Computed values

Zn8Se3Te5 in P3m1, Sb substituting for Te (site 5 of 5), 1 in 15 / r2SCAN / substitution energy E_sub 1.68 eV
CoIrMgZr in F-43m, platinum substitutional on cobalt (Pt_Co), 1 in 8 / PET-OMat-S (machine-learned potential) / substitution energy E_sub -1.38 eV
MgScGa in P31m, Si substituting for Ga (next to 6 Mg and 3 Sc), 1 in 9 / HSE06 / substitution energy E_sub 0.25 eV
MnGa4 in R-3m, W substituting for Mn, 1 in 6 / MACE-MPA-0 (machine-learned potential) / substitution energy E_sub 1.62 eV
Ba2F2O2Pd in I4/mmm, rubidium substitutional on barium (Rb_Ba), 1 in 10 / PBEsol / substitution energy E_sub 3.54 eV
FeMnSi2Zr in I-4m2, titanium substitutional on zirconium (Ti_Zr), 1 in 5 / PBEsol / substitution energy E_sub 1.05 eV
BaIr2Sn2 in Cmme, Al substituting for Sn (4-fold site), 1 in 12 / PET-OMat-S (machine-learned potential) / substitution energy E_sub -0.35 eV
CV2 in P-3m1, selenium substitutional on carbon (Se_C), 1 in 9 / SCAN+rVV10 (remark: doubtful: it includes the strain energy of another functional's geometry) / substitution energy E_sub 3.77 eV
CaAgRhH6 in F-43m, Mn substituting for Rh, 1 in 4 / HSE06 / substitution energy E_sub 3.12 eV
Se4Ti3 in P6_3/m, rhenium substitutional on titanium (Re_Ti), 1 in 12 / PBEsol / substitution energy E_sub 3.01 eV
SiY2Zn5 in P2_1/m, copper substitutional on zinc (Cu_Zn) (3-fold site), 1 in 20 / LDA (remark: doubtful: it includes the strain energy of another functional's geometry) / substitution energy E_sub 0.20 eV
L12 FeNi3, palladium substitutional on iron (Pd_Fe), 1 in 8 / MACE-MPA-0 (machine-learned potential) / substitution energy E_sub 0.62 eV
N6Sr in Fddd, silicon substitutional on nitrogen (Si_N) (3-fold site), 1 in 36 / MACE-MPA-0 (machine-learned potential) / substitution energy E_sub 2.34 eV
Tl2Pt2O7 in Fd-3m, Ga substituting for Tl, 1 in 8 / r2SCAN / substitution energy E_sub -1.95 eV
RuN2 in Pnnm, Cu substituting for Ru, 1 in 8 / LDA (remark: doubtful: it includes the strain energy of another functional's geometry) / substitution energy E_sub 1.32 eV
Ga7PdY2 in P-4m2, cadmium substitutional on gallium (Cd_Ga) (site 2 of 5), 1 in 28 / r2SCAN / substitution energy E_sub 0.05 eV
CuLa4O7 in C2/m, hafnium substitutional on lanthanum (Hf_La) (8-fold site), 1 in 12 / vdW-DF3-opt1 (remark: doubtful: it includes the strain energy of another functional's geometry) / substitution energy E_sub 0.06 eV
GeSSb4Te6 in P-3m1, cadmium substitutional on antimony (Cd_Sb) (next to 6 Te), 1 in 16 / rVV10 / substitution energy E_sub -0.07 eV
Ge2IrMg4Rh in P-6m2, silicon substitutional on germanium (Si_Ge) (next to 3 Ir), 1 in 8 / r2SCAN / substitution energy E_sub -0.47 eV
Ta3B2 in P4/mbm, Ir substituting for Ta (6-fold site), 1 in 18 / r2SCAN / substitution energy E_sub 1.83 eV
Sc3Pt2Au in P4/mmm, Pd substituting for Pt, 1 in 8 / PBEsol / substitution energy E_sub 0.56 eV
ZrNi2Si2 in I4/mmm, Pb substituting for Ni, 1 in 10 / SOGGA / substitution energy E_sub 4.55 eV
Zr5Si3N in P63/mcm, Ge substituting for Si, 1 in 12 / r2SCAN / substitution energy E_sub -0.03 eV
Al2Ga2N3P in R3m, scandium substitutional on aluminum (Sc_Al) (3-fold site), 1 in 8 / HSE06 / substitution energy E_sub -0.94 eV